Calculated properties

| formula | symmetry | case | expt. | functional | remark | result |
|---|---|---|---|---|---|---|
| IrRhBaSb2 | No. 119 | - | - | r2SCAN+rVV10 | - | absorption of a small sphere in water (400 to 700 nm) 19 μm²/μm³; absorption of a small sphere in water (700 to 1350 nm) 7.8 μm²/μm³ |
| ScNaRb2Br6 | No. 87 | - | - | r2SCAN+rVV10 | - | energy above hull 0.0 meV/atom; cohesive energy 3.57 eV/atom; density 3.75 g/cm³ |
| PuSeI | Pmmn | - | - | hybrid DFT (HSE06) | - | calculated least direct gap 2.11 eV |
| cubic HoHg(111) deposited on monoclinic CaGa4O7(20-1) | - | - | - | r2SCAN+rVV10 | this method failed a lab check: work of separation | work of separation 3.05 J/m² |
| Al2SrGe2O8 | No. 147 | T = 600 K | - | DFT (r2SCAN) | - | frequency below which heat is carried (50%) 63 cm-1; frequency below which heat is carried (90%) 281 cm-1 |
| Co2ZnIn | Pmmm | - | - | DFT (r2SCAN) | - | states at the Fermi level per eV per atom of its element (Co 3d) 0.45; states at the Fermi level per eV per atom of its element (Zn 3d) 0.011; states at the Fermi level per eV per atom of its element (In 5s) 0.036; states at the Fermi level per eV per atom of its element (In 5p) 0.23 |
| Ni3Ga2S2 | R-3m | - | - | DFT (r2SCAN) | - | plasma frequency 3.33 eV; rms Fermi velocity 3.54 ×10⁵ m/s; resistivity times mean free path 17.2 ×10⁻¹⁶ Ω m²; lowest plasma frequency 3.07 eV; highest plasma frequency 3.45 eV; resistivity times mean free path along best axis 16.5 ×10⁻¹⁶ Ω m² |
| Al0.3125Ga0.6875As0.9375Sb0.0625–Hg0.4375Zn0.5Mg0.0625S0.875Te0.125 heterointerface, coherently strained to (110)-oriented GaAs | - | - | - | HSE06 with spin–orbit coupling | this method failed a lab check: barrier for electrons | electron barrier from the first layer into the second -0.869 eV |
| C12H12FNO3 | No. 2 | - | - | r2SCAN+rVV10 shifted to the HSE06 gap | - | refractive index at long wavelengths 1.81; electronic permittivity 3.28; refractive index at 589 nm 1.91; birefringence at long wavelengths 0.580; birefringence at 589 nm 0.749; onset of direct absorption at 1 per μm 3.21 eV |
| orthorhombic lanthanum yttriate | No. 62 | - | - | DD-RSH-CAM | - | calculated band gap by DD-RSH-CAM 7.67 eV |
| rhombohedral diyttrium carbide (0001) deposited on rhombohedral bismuth telluride (0001) | - | - | - | r2SCAN+rVV10 | - | shortest distance across 2.91 Å |
| Mn5VTa6 | No. 65 | - | - | DFT (r2SCAN) | - | states at the Fermi level 0.39 per eV per atom |
| spinel MgSc2Se4 | Fd-3m | electrons | - | HSE06 with spin–orbit coupling | - | highest power factor over relaxation time (300 K) 6.2 ×10¹⁰ W/(m K² s); highest power factor over relaxation time (600 K) 22 ×10¹⁰ W/(m K² s); highest power factor over relaxation time (900 K) 40 ×10¹⁰ W/(m K² s) |
| CoGe2 (cobalt digermanide) | No. 64 | - | CoGe2 (phase not stated): resistivity = 35 μΩ cm | phonons alone in r2SCAN, at 300 K | - | mean free path of electrons at 300 K 10.7 nm; phonon-limited resistivity at 300 K 18.11 μΩ cm |
| epsilon-tantalum(III) nitride | No. 189 | Ag incorporated on the Ta sublattice (Ag_Ta) (3-fold site), dopant: Ag, 11.1% | - | DFT (r2SCAN) | - | density of states within about 0.4 eV of the Fermi level 0.245 states/eV per atom |
| 21R-SiC | R3m | B on C's site, site 3a at 0 0 0.04, in the growth that favours it most | - | r2SCAN with HSE06 band edges | - | formation energy with Fermi level in mid gap 1.64 eV |
| Zn3PdNi2Zr3 | No. 189 | - | - | DFT (r2SCAN) | - | interband ε2 (0.5 eV) 103; interband ε2 (0.75 eV) 38; interband ε2 (1 eV) 24; interband ε2 (1.25 eV) 19; interband ε2 (1.5 eV) 18; interband ε2 (2 eV) 28 |
| InLaBa3S6 | No. 167 | - | - | r2SCAN+rVV10 | - | mean electron mass 0.54 electron masses |
| Sr4AsNTe | No. 63 | hole carriers | - | HSE06 with spin–orbit coupling | - | Seebeck coefficient at 300 K (doping 1e+18 per cm³) 454 μV/K; Seebeck coefficient at 300 K (doping 1e+19 per cm³) 269 μV/K; Seebeck coefficient at 300 K (doping 1e+20 per cm³) 122 μV/K; Seebeck coefficient at 300 K (doping 1e+21 per cm³) 36 μV/K |
| CaSiTeO6 | No. 163 | - | - | r2SCAN shifted to the HSE06 gap | - | refractive index at long wavelengths 1.78; electronic permittivity 3.17; refractive index at 589 nm 1.80; birefringence at long wavelengths 0.074; birefringence at 589 nm 0.079; Abbe number 55 |
| BaInGeH | P3m1 | - | - | r2SCAN's bands fitted to HSE06's (with spin-orbit coupling) | - | band gap of the bands used, in HSE06 with spin-orbit coupling 0.69 eV |
| GaK2SbBr6 | No. 146 | - | - | r2SCAN with spin–orbit coupling | - | valence spin splitting 0.00 meV; valence spin splitting coefficient α 0.32 eV Å; conduction split off energy 0.45 eV; conduction spin splitting 45 meV; conduction spin splitting coefficient α 0.91 eV Å |
| PtKRbC2 | No. 156 | - | - | DFT (r2SCAN) | - | calculated least direct gap 1.19 eV; calculated band gap with spin-orbit coupling 0.84 eV |
| MgCd5ZnTe7 | R3m | S substituting for Te (site 5 of 7), 1 in 21 | - | hybrid DFT (HSE06) | - | calculated widest gap near the Fermi level 1.587 eV; calculated gap between filled and empty levels 1.587 eV |